According to BEEF-vdW, antifluorite dilithium oxide has a cell volume V (12 atoms) of 99.06 Å³.

According to DFT (PBEsol), Li3TaTe4 (#221) has a unit cell volume (8 atoms) of 198.8 Å³.

At the r2SCAN meta-GGA level, Sn2Si7Ge (#8) shows a cell volume V of 459.4 Å³ and a number of formula units Z of 2.

At the r2SCAN meta-GGA level, Ge4SnSi2C (Pm) shows a volume of the conventional unit cell (Z = 1) of 161.9 Å³.

According to HSEsol, CaTiN2 (#122) has a conventional cell volume (Z = 4) of 222.4 Å³.

At the r2SCAN meta-GGA level, TiNbPd8 (#38) shows a unit cell volume (Z = 2) of 300.6 Å³.

According to r2SCAN meta-GGA, LuScVFe3 (#186) has a volume of the conventional unit cell of 190.4 Å³ and a number of formula units Z of 2.

At the r2SCAN meta-GGA level, Be4SiGe (R-3m) shows a volume of the conventional unit cell (hexagonal axes) of 226.3 Å³, a number of formula units Z of 3 and a volume per atom of 12.57 Å³.

At the DFT (PBEsol) level, Zr5Ni2Pt (#115) shows a cell volume (Z = 1) of 141.6 Å³.

According to HSE06 hybrid DFT, InAl5GaP4Sb3 (#8) has a unit-cell volume (Z = 2) of 686.9 Å³ and a volume per atom of 24.53 Å³.

At the PET-OMat-S (machine-learned potential) level, Ba3CaP2O (#123) shows a unit-cell volume (7 atoms) of 243.5 Å³.

According to PET-OMat-S (machine-learned potential), alpha-quartz SiO2 (P3221) has a volume of the conventional unit cell of 119.6 Å³, a number of formula units Z of 3 and a volume per atom of 13.29 Å³.

According to r2SCAN meta-GGA, Li3SrPd (P-1) has a volume of the unit cell (Z = 2) of 234.0 Å³.

At the r2SCAN+D4 level, LiTiN3 (#166) shows a unit cell volume (hexagonal axes, Z = 6) of 287.7 Å³ and a volume per atom of 9.590 Å³.

At the HSE06+D3 level, IrTeF (#156) shows a unit-cell volume of 56.69 Å³ and a number of formula units Z of 1.

According to r2SCAN+rVV10, Pb4TeBr6 (Cm) has a cell volume V (22 atoms) of 685.7 Å³.

At the DFT (PBEsol) level, CrMoN2 (#8) shows a unit-cell volume of 285.3 Å³ and a number of formula units Z of 8.

At the DFT (PBE) level, sulvanite Cu3VS4 (P-43m) shows a unit cell volume of 160.6 Å³, a number of atoms in the cell of 8 and a volume per atom of 20.07 Å³.

According to r2SCAN meta-GGA, La2Ni2O5 (#15) has a cell volume V (Z = 4) of 453.2 Å³.

At the r2SCAN meta-GGA level, actinium mononitride (#186) shows a unit cell volume of 99.82 Å³ and a number of atoms in the cell of 4.

According to DFT (PBEsol), Zn3STe2 (#21) has a cell volume V of 268.8 Å³ and a number of atoms in the cell of 12.

At the r2SCAN meta-GGA level, NbRu5 (#189) shows a unit-cell volume (Z = 1) of 85.15 Å³.

At the DFT (PBEsol) level, Ca2CrO4 (#139) shows a volume of the conventional unit cell of 159.6 Å³ and a number of atoms in the cell of 14.

At the PET-MAD-S 1.6+D3(BJ) (machine-learned potential) level, AsSbSTe2 (#160) shows a unit cell volume (hexagonal axes) of 416.8 Å³, a number of formula units Z of 3 and a volume per atom of 27.79 Å³.